crystal	symmetry	functional	result
tetragonal Na2BaSnTe4	I-42m	r2SCAN+rVV10	hole mass (in the ab plane) 0.47 m_e; hole mass (along c) 2.0 m_e
rhombohedral Na2Zn(CO3)2	R-3	r2SCAN meta-GGA	hole mass (in the ab plane) 5.0 m_e; hole mass (along c) 9.8 m_e
Ba2ZnBiAs	P21/m	r2SCAN+rVV10	hole mass (along b) 0.069 m_e; hole mass (at 7° from c) 0.52 m_e; hole mass (at 7° from the normal to the bc plane) 1.4 m_e
orthorhombic NaTl2F3	Immm	r2SCAN+rVV10	hole mass (along a) 0.34 m_e; hole mass (along b) 0.49 m_e; hole mass (along c) 25 m_e
orthorhombic Zn2BeWN4	Pmn21	r2SCAN meta-GGA	hole mass (along a) 0.72 m_e; hole mass (along b) 1.4 m_e; hole mass (along c) 1.8 m_e
triclinic Li4MnF7	P-1	r2SCAN+U	hole mass (at 2° from b) 2.7 m_e; hole mass (at 24° from the normal to the ab plane) 32 m_e
rhombohedral AgAu3S2	R-3m	r2SCAN+rVV10	hole mass (in the ab plane) 0.87 m_e; hole mass (along c) 1.3 m_e
trigonal BaRu(AsO4)2	P-3	r2SCAN meta-GGA	hole mass (in the ab plane) 5.8 m_e; hole mass (along c) 36 m_e
triclinic Na2LiNi3O6	P-1	r2SCAN+U	hole mass (at 13° from a) 1.4 m_e; hole mass (at 7° from [01−1]) 3.7 m_e; hole mass (at 4° from [1−1−1]) 8.1 m_e
monoclinic Na3Co2MnO6	C2/m	r2SCAN+U	hole mass (at 7° from a) 9.9 m_e; hole mass (along b) 17 m_e; hole mass (at 7° from the normal to the ab plane) 40 m_e
monoclinic CrPSeS3	C2/m	r2SCAN+rVV10	hole mass (along a) 1.4 m_e; hole mass (along b) 2.0 m_e
monoclinic C12H9FN2O	Cc	r2SCAN+rVV10	hole mass (along c) 6.9 m_e; hole mass (normal to the bc plane) 28 m_e